First-principles data

CuPb2As3 (space group Cc, No. 9) by r²SCAN => volume of the unit cell 658.9 Å³, number of atoms in the cell 24
PbI2 (space group P42/nmc) by GGA-PBE => volume of the unit cell 261.2 Å³, number of atoms in the cell 6, volume per atom 43.54 Å³
La3Fe (space group Cmcm, No. 63) by r²SCAN => volume of the unit cell (Z = 4) 502.6 Å³
TiWTaC3 (space group Imm2, No. 44) by SevenNet-l3i5 (machine-learned potential) => volume of the unit cell 128.3 Å³, number of atoms in the cell 12